First-principles data

Cs$_{3}$Tl$_{2}$InCl$_{6}$ in C2/m, #12
functional: r2SCAN+rVV10
energy of formation: -1.7 eV/atom

AgBi$_{3}$O$_{2}$(PO$_{4}$)$_{2}$ in P1, #1, C$_\text{O}$, Wyckoff site 1a, x = 0.21, y = 0.51, z = 0.73
functional: r2SCAN with HSE06 band edges
remark: further charges may be stable
unpaired electrons (charge 0): 2
unpaired electrons (charge -1): 1
unpaired electrons (charge -2): 0.00

MoNiGe$_{2}$ in P4mm, #99
functional: hybrid DFT (HSE06)
remark: doubtful: it includes the strain energy of another functional's geometry
energy of formation: 0.2 eV/atom

silver tetracyanoborate in P$\bar{4}$3m, #215, Cl$_\text{C}$, x_Cl = 6.25%
functional: DFT (PBEsol)
net spin moment of the cell: 1 μB
largest spin moment on one atom: 0.792 μB